Computed values

Within GGA-PBEsol, K2BaCd2Te4 [C2/m, monoclinic] is found to have a unit cell volume of 669.1 Å³ and a number of atoms in the cell of 18.